Simulation summary

formula & space group & functional & ε′(633 nm) & imaginary part of the dielectric function at 633 nm \\
\hline
Ga2ZnPt & Cmcm & r2SCAN & 0.72 & 20 \\
OsZrP & P-62m & r2SCAN & 13 & 20 \\
PtRbGe2 & Cmcm & r2SCAN & 2.0 & 11 \\
AlZnRhTi & F-43m & r2SCAN & 1.2 & 29 \\
Sn2MgAgSe4 & P2/m & r2SCAN & 9.9 & 7.7 \\
Au4LaCa2Ba & R-3m & r2SCAN & -8.9 & 7.4 \\
Ga4In3AgSr2 & P-4m2 & r2SCAN & 1.4 & 22 \\
Sr3Rh4Si4 & Immm & r2SCAN & -2.2 & 14 \\